TiRh3 (space group Pm-3m)
functional: r²SCAN
width of the hyperbolic range of photon energy: 0.00 eV
chroma C*: 6
lightness L*: 84
redness a*: 4
yellowness b*: -5
least plasma energy over polarisations: 6.18 eV

La1 Mg2 Ni9 (space group R-3m)
functional: r²SCAN
width of the hyperbolic range of photon energy: 0.00 eV
chroma C*: 4
lightness L*: 83.2
redness a*: -1
yellowness b*: 3
least plasma energy over polarisations: 2.75 eV

PbTe2 (space group I4/mcm)
functional: r²SCAN+rVV10
width of the hyperbolic range of photon energy: 0.00 eV
chroma C*: 7
lightness L*: 77
redness a*: 1
yellowness b*: -7
share of sunlight that a flat surface absorbs: 52 %

Au5 Pt4 (space group I4/mmm)
functional: r²SCAN
width of the hyperbolic range of photon energy: 0.00 eV
chroma C*: 4
lightness L*: 84
redness a*: 0.00
yellowness b*: 4
least plasma energy over polarisations: 6.00 eV

YMg3Hf12C4N12 (space group Fmm2)
functional: r²SCAN
width of the hyperbolic range of photon energy: 0.00 eV
chroma C*: 21
lightness L*: 43
redness a*: 18
yellowness b*: -11
least plasma energy over polarisations: 4.18 eV

Ta5B6 (space group Cmmm)
functional: r²SCAN
width of the hyperbolic range of photon energy: 0.00 eV
chroma C*: 6
lightness L*: 78
redness a*: 1
yellowness b*: 6
least plasma energy over polarisations: 5.07 eV

Ca8 Mn3 N8 (space group C2/m)
functional: r²SCAN
width of the hyperbolic range of photon energy: 0.05 eV
chroma C*: 3
lightness L*: 57
redness a*: 1
yellowness b*: -3
share of sunlight that a flat surface absorbs: 76 %

C1 Co1 Er1 (space group P4₂/mmc)
functional: r²SCAN
width of the hyperbolic range of photon energy: 0.00 eV
chroma C*: 4
lightness L*: 75
redness a*: -2
yellowness b*: 4
share of sunlight that a flat surface absorbs: 50 %

O2 Zr5 (space group C2/c)
functional: r²SCAN
width of the hyperbolic range of photon energy: 0.00 eV
chroma C*: 2
lightness L*: 76
redness a*: -1
yellowness b*: 1
least plasma energy over polarisations: 1.72 eV